YCu₂In₅ in Immm / DFT-r2SCAN / unit cell volume: 345.6 Å³ / number of formula units Z: 2
Au₅Al in P4/mmm / PET-OMAD-S (machine-learned potential) / unit cell volume (Z = 1): 99.90 Å³ / volume per atom: 16.65 Å³
Ga₂Al₃As₅ in I4̄m2 / PET-OMat-S (machine-learned potential) / unit cell volume: 472.9 Å³ / number of atoms in the cell: 20
Ta8Al2SiGe in P422 / DFT-r2SCAN / unit cell volume: 200.1 Å³ / number of formula units Z: 1
Be₂ZnHgS₄ in P4̄2m / PBEsol+U / unit cell volume: 141.4 Å³ / number of formula units Z: 1 / volume per atom: 17.68 Å³
Sc₆Nb₂C₅ in R3̄m / DFT (LDA) / unit cell volume (hexagonal axes): 564.3 Å³ / number of atoms in the cell: 39 / volume per atom: 14.47 Å³
RhO(PO4) in C2/c / DFT-r2SCAN / unit cell volume (28 atoms): 329.6 Å³
GaAlSb₂ in P3m1 / DFT-PBEsol / unit cell volume: 115.0 Å³ / number of formula units Z: 1 / volume per atom: 28.75 Å³
BaCaF₄ in R3̄m / DFT-r2SCAN / unit cell volume (hexagonal axes): 301.5 Å³ / number of formula units Z: 3
Ge₂AsS₂ in C2/m / r2SCAN+D4 / unit cell volume (Z = 4): 480.2 Å³
ScGaO₃ in Cm / DFT-PBEsol / unit cell volume (20 atoms): 222.9 Å³
PtAl₄Si in R3̄m / OFR2 / unit cell volume (hexagonal axes): 313.0 Å³ / number of atoms in the cell: 18
Hg₃CdS₄ in Amm2 / DFT-r2SCAN / unit cell volume: 415.8 Å³ / number of atoms in the cell: 16 / volume per atom: 25.98 Å³
wolfram / DFT-PBE / unit cell volume (2 atoms): 32.26 Å³
hafnium zirconate in Pc / DFT-PBEsol / unit cell volume (12 atoms): 132.7 Å³ / volume per atom: 11.06 Å³
Hf₃Zr₂O₁₀ in R3̄m / DFT-r2SCAN / unit cell volume (hexagonal axes): 484.9 Å³ / number of formula units Z: 3 / volume per atom: 10.78 Å³
AcPd₂Si₂ in I4/mmm / DFT-r2SCAN / unit cell volume (Z = 2): 193.3 Å³
magnesium dioxide in R3̄m / DFT-PBE / unit cell volume (hexagonal axes): 93.01 Å³ / number of formula units Z: 3 / volume per atom: 10.33 Å³
ZnAl2Se2S2 in Pm / DFT-r2SCAN / unit cell volume: 161.3 Å³ / number of atoms in the cell: 7
Sn₂Pb₂S₃Se in Cm / SevenNet-l3i5 (machine-learned potential) / unit cell volume: 430.4 Å³ / number of formula units Z: 2 / volume per atom: 26.90 Å³
SrRhNiBiSb in P4/nmm / DFT-PBEsol / unit cell volume: 216.9 Å³ / number of formula units Z: 2 / volume per atom: 21.69 Å³
Zn(NH₃)I in C2/m / HSE06+D3 / unit cell volume (Z = 4): 421.9 Å³ / volume per atom: 17.58 Å³
AgCa₂GaS₄ in Pmn2₁ / DFT-PBEsol / unit cell volume (Z = 2): 403.2 Å³
NaAlSi in P4/nmm / DFT-PBE / unit cell volume (6 atoms): 126.0 Å³